Calculated properties

| Compound | Space group | experiment | Method | Isochoric heat capacity (50 K) [J/(mol K)] | Isochoric heat capacity (100 K) [J/(mol K)] | Isochoric heat capacity (200 K) [J/(mol K)] | Isochoric heat capacity (298 K) [J/(mol K)] | Isochoric heat capacity (600 K) [J/(mol K)] | Isochoric heat capacity (1000 K) [J/(mol K)] |
|---|---|---|---|---|---|---|---|---|---|
| 2H-CuFeO2 | P63/mmc | CuFeO2 (R-3m): heat capacity 19.13 cal/(mol K) (298 K) | r²SCAN+U | 16.0 | 35.6 | 64.0 | 78.8 | 93.6 | 97.2 |
| Bi2Se3 | P-3m1 | Bi2Se3 (R-3m): heat capacity 132.6 J/(mol K) (single crystal, 298.15 K, low-temperature calorimetry) | r²SCAN+rVV10 | 65.5 | 102.5 | 118.5 | 122.0 | 124.0 | 124.5 |
| NaGe3P3 | Pmc21 | - | r²SCAN | 40.6 | 88.9 | 138.6 | 156.1 | 169.4 | 172.9 |
| PdP2 | Pa-3 | - | r²SCAN | 6.9 | 26.1 | 52.5 | 63.0 | 71.7 | 73.5 |
| Cu2ZnSiSe3S | Cm | - | r²SCAN | 59.2 | 118.4 | 167.2 | 183.2 | 195.2 | 197.6 |
| FeON | I4/mmm | - | r²SCAN | 6.6 | 24.0 | 48.6 | 58.8 | 68.1 | 71.7 |
| olivine LiInGeO4 | - | - | r²SCAN | 18.2 | 53.9 | 104.3 | 131.6 | 160.3 | 169.4 |
| post-perovskite CaPtO3 | - | - | r²SCAN | 10.5 | 34.0 | 72.5 | 94.0 | 115.5 | 121.0 |